PBE+D3(BJ) run on NbSSe (P63mc, hexagonal) finished: volume of the unit cell (Z = 2) = 120.2 Å³
PET-MAD-S 1.6 (machine-learned potential) run on Sr6AuN (C2/m) finished: unit cell volume = 629.5 Å³, number of atoms in the cell = 16
r²SCAN+D3(BJ) run on In4Se3S (C2/m, monoclinic) finished: unit cell volume = 925.1 Å³, number of formula units Z = 4, volume per atom = 28.91 Å³
rev-vdW-DF2 run on CuBr2 (I-4) finished: conventional cell volume (Z = 4) = 348.5 Å³